{"compound": "Pd2PrO4", "space_group": "I4_1/a, #88", "method": "r²SCAN", "DOS at the Fermi level [per eV per atom]": 0.55}
{"compound": "Bi2Sr3O", "space_group": "Cmcm, #63", "method": "r²SCAN+rVV10", "DOS at the Fermi level [per eV per atom]": 0.15}
{"compound": "Ga2Zn2Cu7", "space_group": "Imm2, #44", "method": "r²SCAN", "DOS at the Fermi level [per eV per atom]": 0.25}
{"compound": "Hf2ZrN", "space_group": "Pnna", "method": "r²SCAN", "DOS at the Fermi level [per eV per atom]": 0.40}
{"compound": "Pt4Ca2Ge3As", "space_group": "P-4m2, #115", "method": "r²SCAN", "DOS at the Fermi level [per eV per atom]": 0.41}
{"compound": "Al13Mg7", "space_group": "P-3m1, #164", "method": "r²SCAN", "DOS at the Fermi level [per eV per atom]": 0.31}
{"compound": "CeCrP2N6", "space_group": "C2/c", "method": "r²SCAN", "DOS at the Fermi level [per eV per atom]": 0.20}
{"compound": "ZrTi4Ni2", "space_group": "Cmmm", "method": "r²SCAN", "DOS at the Fermi level [per eV per atom]": 1.11}
{"compound": "RuTaSi", "space_group": "Pnma, #62", "method": "r²SCAN", "DOS at the Fermi level [per eV per atom]": 0.63}
{"compound": "CaMg5Ni2", "space_group": "Immm", "method": "r²SCAN", "DOS at the Fermi level [per eV per atom]": 0.57}
{"compound": "Ni2Zn3", "space_group": "R-3m", "method": "r²SCAN", "DOS at the Fermi level [per eV per atom]": 0.30}
{"compound": "AlGa2La3", "space_group": "P4/mmm, #123", "method": "r²SCAN", "DOS at the Fermi level [per eV per atom]": 0.36}
{"compound": "GdMnGe", "space_group": "Pnma", "method": "r²SCAN", "DOS at the Fermi level [per eV per atom]": 0.44}
{"compound": "Ga2Pt2YBa", "space_group": "P-3m1, #164", "method": "r²SCAN", "DOS at the Fermi level [per eV per atom]": 0.56}
{"compound": "Zn5Ba2Ge", "space_group": "Cmcm, #63", "method": "r²SCAN", "DOS at the Fermi level [per eV per atom]": 0.57}
{"compound": "NiMnScGe2", "space_group": "I-4m2, #119", "method": "r²SCAN", "DOS at the Fermi level [per eV per atom]": 0.38}
{"compound": "GaSc5Sb2", "space_group": "I4/mcm, #140", "method": "r²SCAN", "DOS at the Fermi level [per eV per atom]": 0.59}
{"compound": "TiZrCuSe4", "space_group": "Imma, #74", "method": "r²SCAN", "DOS at the Fermi level [per eV per atom]": 0.40}
{"compound": "Y2FeAgC", "space_group": "P4/mmm", "method": "r²SCAN", "DOS at the Fermi level [per eV per atom]": 0.39}
{"compound": "Ru6ZnAl5", "space_group": "Immm", "method": "r²SCAN", "DOS at the Fermi level [per eV per atom]": 0.87}
{"compound": "AgSrGe2", "space_group": "Pnma, #62", "method": "r²SCAN", "DOS at the Fermi level [per eV per atom]": 0.26}
{"compound": "Ba2RhIr3Sn4", "space_group": "P-4m2", "method": "r²SCAN", "DOS at the Fermi level [per eV per atom]": 0.65}
{"compound": "Ru2TmGe2", "space_group": "I4/mmm, #139", "method": "r²SCAN", "DOS at the Fermi level [per eV per atom]": 0.43}
{"compound": "Sn3ZnRh2Ca2", "space_group": "Cm, #8", "method": "r²SCAN", "DOS at the Fermi level [per eV per atom]": 0.43}